First-principles data

* AgPtZn<sub>2</sub> in Pmmm: r²SCAN energy above the convex hull 54 meV per atom, cohesive energy of the solid 3.20 eV atom⁻¹, density of states at the Fermi level 0.28 per eV per atom, bare electronic specific heat coefficient γ 2.60 mJ/(mol K²), mass density 12.11 g cm⁻³, SOC-corrected formation energy -0.313 eV atom⁻¹
* PuICl in C2/m: r²SCAN+rVV10 energy above the convex hull 75 meV per atom, cohesive energy of the solid 3.95 eV atom⁻¹, density of states at the Fermi level 0.70 per eV per atom, bare electronic specific heat coefficient γ 4.92 mJ/(mol K²), mass density 6.87 g cm⁻³, SOC-corrected formation energy -1.729 eV atom⁻¹
* Mn<sub>3</sub>TiV<sub>2</sub> in P4/mmm: r²SCAN energy above the convex hull 0.0 meV per atom, cohesive energy of the solid 4.15 eV atom⁻¹, density of states at the Fermi level 0.52 per eV per atom, bare electronic specific heat coefficient γ 7.32 mJ/(mol K²), mass density 6.55 g cm⁻³
* Y2PdGe in Amm2: r²SCAN energy above the convex hull 17 meV per atom, cohesive energy of the solid 5.02 eV atom⁻¹, density of states at the Fermi level 0.40 per eV per atom, bare electronic specific heat coefficient γ 3.76 mJ/(mol K²), mass density 6.48 g cm⁻³
* Cu<sub>3</sub>MnSe<sub>4</sub> in I-42m: r²SCAN energy above the convex hull 42 meV per atom, cohesive energy of the solid 3.48 eV atom⁻¹, density of states at the Fermi level 0.68 per eV per atom, bare electronic specific heat coefficient γ 12.80 mJ/(mol K²), mass density 5.54 g cm⁻³
* CuSSeZn in R3m: r²SCAN energy above the convex hull 82 meV per atom, cohesive energy of the solid 3.22 eV atom⁻¹, density of states at the Fermi level 0.54 per eV per atom, bare electronic specific heat coefficient γ 5.08 mJ/(mol K²), mass density 5.03 g cm⁻³
* Ca2PdIn6 in P-3m1: r²SCAN energy above the convex hull 86 meV per atom, cohesive energy of the solid 2.99 eV atom⁻¹, density of states at the Fermi level 0.44 per eV per atom, bare electronic specific heat coefficient γ 9.27 mJ/(mol K²), mass density 6.50 g cm⁻³
* AuBa<sub>2</sub>CuN in P4/mmm: r²SCAN+rVV10 energy above the convex hull 74 meV per atom, cohesive energy of the solid 3.98 eV atom⁻¹, density of states at the Fermi level 0.59 per eV per atom, bare electronic specific heat coefficient γ 7.00 mJ/(mol K²), mass density 7.64 g cm⁻³, SOC-corrected formation energy -0.534 eV atom⁻¹